DFT results

r²SCAN run on tetragonal Zr2P2SeS [P4mm] finished: theoretical density = 5.15 g cm⁻³, atomization energy per atom = 5.28 eV/atom, density of states at the Fermi energy = 0.22 per eV per atom
r2SCAN+rVV10 run on Li2NiC [P6/mmm] finished: theoretical density = 3.00 g cm⁻³, atomization energy per atom = 3.81 eV/atom, density of states at the Fermi energy = 0.256 per eV per atom
r²SCAN run on monoclinic Er2Si2O7 [C2/m] finished: theoretical density = 5.97 g cm⁻³, energy relative to the most stable decomposition products = -25 meV/atom; vs measured: density 5.81 g/cm³ (type C (monoclinic), powder, X-ray density)
PBE run on LaCdTl [P63mc] finished: theoretical density = 8.70 g cm⁻³, energy relative to the most stable decomposition products = -26 meV/atom, atomization energy per atom = 2.74 eV/atom, density of states at the Fermi energy = 0.14 per eV per atom
PBEsol run on ZrS [P4/nmm] finished: theoretical density = 5.921 g cm⁻³, average nearest-neighbour interatomic distance = 2.592 angstrom, lattice constant a = 3.577 angstrom, c lattice constant = 5.405 angstrom, S-site bond length averaged over the 14 nearest neighbours = 3.107 angstrom; vs measured: a = 3.55, c = 6.31 Å (tetragonal)
r²SCAN run on tetragonal BaLaAgCuO4 [P4mm] finished: theoretical density = 6.47 g cm⁻³, energy relative to the most stable decomposition products = 65 meV/atom, atomization energy per atom = 5.09 eV/atom
r²SCAN run on triclinic Ba3Pt3F16 [P-1] finished: theoretical density = 6.45 g cm⁻³, energy relative to the most stable decomposition products = 42 meV/atom, atomization energy per atom = 4.37 eV/atom
r2SCAN+rVV10 run on monoclinic Li2C2O4 [P21/c] finished: theoretical density = 2.32 g cm⁻³, energy relative to the most stable decomposition products = 57 meV/atom, atomization energy per atom = 5.50 eV/atom
r²SCAN run on hexagonal TaRhP2 [P63/mmc] finished: theoretical density = 9.52 g cm⁻³, energy relative to the most stable decomposition products = 108 meV/atom, atomization energy per atom = 5.84 eV/atom, density of states at the Fermi energy = 0.43 per eV per atom
r²SCAN run on Ge3Si2Te5 [Cm] finished: theoretical density = 5.63 g cm⁻³, atomization energy per atom = 3.14 eV/atom
r²SCAN run on rhombohedral Cs2Sr3Ge2Si6 [R-3m] finished: theoretical density = 2.87 g cm⁻³, energy relative to the most stable decomposition products = 77 meV/atom, atomization energy per atom = 3.58 eV/atom
r²SCAN run on MgMo6Se8 [R-3] finished: theoretical density = 6.61 g cm⁻³, atomization energy per atom = 4.39 eV/atom, density of states at the Fermi energy = 0.548 per eV per atom
PBE run on tetragonal LiMg2CoH4 [I-42m] finished: theoretical density = 2.66 g cm⁻³, energy relative to the most stable decomposition products = 73 meV/atom, atomization energy per atom = 2.53 eV/atom, density of states at the Fermi energy = 0.05 per eV per atom
r²SCAN run on monoclinic Ag2ZrSe3 [C2/m] finished: theoretical density = 6.66 g cm⁻³, energy relative to the most stable decomposition products = 82 meV/atom, atomization energy per atom = 3.94 eV/atom
r²SCAN run on hexagonal CoMoN2 [P63/mmc] finished: theoretical density = 7.96 g cm⁻³, energy relative to the most stable decomposition products = -24 meV/atom, atomization energy per atom = 5.34 eV/atom
r²SCAN run on BaCdSn [P-62m] finished: theoretical density = 6.27 g cm⁻³, energy relative to the most stable decomposition products = 92 meV/atom, atomization energy per atom = 2.70 eV/atom, density of states at the Fermi energy = 0.14 per eV per atom
PBE run on orthorhombic TiOsP [Pnma] finished: theoretical density = 10.59 g cm⁻³, energy relative to the most stable decomposition products = -48 meV/atom, atomization energy per atom = 6.58 eV/atom, density of states at the Fermi energy = 0.65 per eV per atom
r²SCAN run on tetragonal MnFePd3 [I41/amd] finished: theoretical density = 9.93 g cm⁻³, atomization energy per atom = 4.32 eV/atom, density of states at the Fermi energy = 0.44 per eV per atom
r²SCAN run on cubic ThTe [Fm-3m] finished: theoretical density = 9.46 g cm⁻³, atomization energy per atom = 5.27 eV/atom, density of states at the Fermi energy = 0.81 per eV per atom; vs measured: ThTe (CsCl type, Pm-3m): density 10.65 g/cm³ (X-ray density)
r2SCAN+rVV10 run on cubic AgAuF6 [Ia-3] finished: theoretical density = 6.74 g cm⁻³, energy relative to the most stable decomposition products = -3 meV/atom, atomization energy per atom = 2.75 eV/atom
PBE run on MgAuSb [P63/mmc] finished: theoretical density = 8.70 g cm⁻³, energy relative to the most stable decomposition products = 257 meV/atom, atomization energy per atom = 2.59 eV/atom, density of states at the Fermi energy = 0.45 per eV per atom
PBE run on rutile-type CaBr2 [P42/mnm], no spin finished: theoretical density = 3.20 g cm⁻³, atomization energy per atom = 3.60 eV/atom; vs measured: CaBr2 (Pnnm): density 3.353 g/cm³ (given as specific gravity), cohesive energy 3.719 eV per atom
PBE run on M-YTaO4 [C2/c] finished: theoretical density = 7.37 g cm⁻³, energy relative to the most stable decomposition products = 4 meV/atom, atomization energy per atom = 7.39 eV/atom; vs measured: YTaO4 (phase not stated): density 7.5 g/cm³ (Nb-activated phosphor)
r²SCAN run on hexagonal LiCeSn [P63mc] finished: theoretical density = 5.58 g cm⁻³, energy relative to the most stable decomposition products = -53 meV/atom, atomization energy per atom = 3.64 eV/atom, density of states at the Fermi energy = 0.10 per eV per atom
r²SCAN run on rhombohedral PbBe2TiO5 [R3m] finished: theoretical density = 6.18 g cm⁻³, energy relative to the most stable decomposition products = 120 meV/atom, atomization energy per atom = 5.87 eV/atom
PBE run on tetragonal Li2Zn2Ge [I41/amd] finished: theoretical density = 4.32 g cm⁻³, energy relative to the most stable decomposition products = 69 meV/atom, atomization energy per atom = 2.04 eV/atom, density of states at the Fermi energy = 0.23 per eV per atom
r²SCAN run on orthorhombic KAlH4 [Pnma] finished: theoretical density = 1.28 g cm⁻³, energy relative to the most stable decomposition products = -40 meV/atom, atomization energy per atom = 2.57 eV/atom; vs measured: density 1.24 g/cm³
r²SCAN run on Ni2Be2Cd [I4/mmm], no spin finished: theoretical density = 7.49 g cm⁻³, atomization energy per atom = 3.73 eV/atom, density of states at the Fermi energy = 0.53 per eV per atom
r2SCAN+rVV10 run on Ba2ZnS3 [Pnma] finished: theoretical density = 4.57 g cm⁻³, energy relative to the most stable decomposition products = -26 meV/atom, atomization energy per atom = 4.54 eV/atom; vs measured: density 4.5 g/cm³ (orthorhombic, experimental)
r²SCAN run on monoclinic Sr2Co2O5 [P21] finished: theoretical density = 5.15 g cm⁻³, atomization energy per atom = 5.13 eV/atom
r²SCAN run on triclinic Mg5TaO3N3 [P1] finished: theoretical density = 5.51 g cm⁻³, energy relative to the most stable decomposition products = 40 meV/atom, atomization energy per atom = 5.39 eV/atom
r2SCAN+rVV10 run on monoclinic K5I4 [C2/m] finished: theoretical density = 2.72 g cm⁻³, energy relative to the most stable decomposition products = 57 meV/atom, atomization energy per atom = 2.61 eV/atom, density of states at the Fermi energy = 0.13 per eV per atom